With r2SCAN + SOC, we obtain for CdMgGe2P4 [I-4, #82] an undoped electrical conductivity over relaxation time along the a axis at 900 K of 0.00025 ×10¹⁸ per Ω m s and a σc/τ (undoped, 900 K) of 0.00027 ×10¹⁸ per Ω m s.